{"compound": "PtRh2Mg3Y3", "space_group": "P-62m", "method": "r2SCAN meta-GGA", "energy above hull [meV/atom]": 8, "cohesive energy [eV/atom]": 4.56, "states at Fermi level [per eV per atom]": 0.65, "unenhanced Sommerfeld coefficient [mJ/(mol K²)]": 13.86, "density [g/cm³]": 6.58, "formation energy with spin-orbit coupling [eV/atom]": -0.767}
{"compound": "Ba2Pt2Cu", "space_group": "Immm", "method": "r2SCAN meta-GGA", "energy above hull [meV/atom]": 68, "cohesive energy [eV/atom]": 4.51, "states at Fermi level [per eV per atom]": 0.33, "unenhanced Sommerfeld coefficient [mJ/(mol K²)]": 3.85, "density [g/cm³]": 9.63, "formation energy with spin-orbit coupling [eV/atom]": -0.613}
{"compound": "InAgLa2", "space_group": "Pmm2", "method": "r2SCAN meta-GGA", "energy above hull [meV/atom]": 33, "cohesive energy [eV/atom]": 3.72, "states at Fermi level [per eV per atom]": 1.00, "unenhanced Sommerfeld coefficient [mJ/(mol K²)]": 9.48, "density [g/cm³]": 7.26}
{"compound": "GaIn2La", "space_group": "P4/mmm", "method": "r2SCAN meta-GGA", "energy above hull [meV/atom]": 92, "cohesive energy [eV/atom]": 3.43, "states at Fermi level [per eV per atom]": 0.53, "unenhanced Sommerfeld coefficient [mJ/(mol K²)]": 5.00, "density [g/cm³]": 7.16}
{"compound": "NbLaN2", "space_group": "Pnma", "method": "r2SCAN meta-GGA", "energy above hull [meV/atom]": 11, "cohesive energy [eV/atom]": 6.44, "states at Fermi level [per eV per atom]": 0.31, "unenhanced Sommerfeld coefficient [mJ/(mol K²)]": 2.92, "density [g/cm³]": 7.64}
{"compound": "Ir12FeCr3", "space_group": "P4/mmm", "method": "r2SCAN meta-GGA", "energy above hull [meV/atom]": 13, "cohesive energy [eV/atom]": 6.49, "states at Fermi level [per eV per atom]": 0.81, "unenhanced Sommerfeld coefficient [mJ/(mol K²)]": 30.4, "density [g/cm³]": 18.95, "formation energy with spin-orbit coupling [eV/atom]": -0.206}
{"compound": "Mn3MoSc2", "space_group": "C2/m", "method": "r2SCAN meta-GGA", "energy above hull [meV/atom]": 71, "cohesive energy [eV/atom]": 3.93, "states at Fermi level [per eV per atom]": 0.86, "unenhanced Sommerfeld coefficient [mJ/(mol K²)]": 12.12, "density [g/cm³]": 5.73}
{"compound": "Ir3ZrSc2", "space_group": "Cmmm", "method": "r2SCAN meta-GGA", "energy above hull [meV/atom]": 27, "cohesive energy [eV/atom]": 6.90, "states at Fermi level [per eV per atom]": 0.34, "unenhanced Sommerfeld coefficient [mJ/(mol K²)]": 4.80, "density [g/cm³]": 12.3, "formation energy with spin-orbit coupling [eV/atom]": -1.028}
{"compound": "Pd2IrCr", "space_group": "P4/mmm", "method": "r2SCAN meta-GGA", "energy above hull [meV/atom]": 152, "cohesive energy [eV/atom]": 4.74, "states at Fermi level [per eV per atom]": 1.08, "unenhanced Sommerfeld coefficient [mJ/(mol K²)]": 10.16, "density [g/cm³]": 13.18, "formation energy with spin-orbit coupling [eV/atom]": -0.041}
{"compound": "CrMo2", "space_group": "P-3m1", "method": "r2SCAN meta-GGA", "energy above hull [meV/atom]": 106, "cohesive energy [eV/atom]": 4.81, "states at Fermi level [per eV per atom]": 0.32, "unenhanced Sommerfeld coefficient [mJ/(mol K²)]": 2.28, "density [g/cm³]": 9.13}
{"compound": "FeTi2B2", "space_group": "P4/mbm", "method": "r2SCAN meta-GGA", "energy above hull [meV/atom]": 16, "cohesive energy [eV/atom]": 6.03, "states at Fermi level [per eV per atom]": 0.38, "unenhanced Sommerfeld coefficient [mJ/(mol K²)]": 4.45, "density [g/cm³]": 5.61}
{"compound": "SnTi2N", "space_group": "R3m", "method": "r2SCAN meta-GGA", "energy above hull [meV/atom]": 30, "cohesive energy [eV/atom]": 5.49, "states at Fermi level [per eV per atom]": 0.54, "unenhanced Sommerfeld coefficient [mJ/(mol K²)]": 5.12, "density [g/cm³]": 6.64, "formation energy with spin-orbit coupling [eV/atom]": -1.140}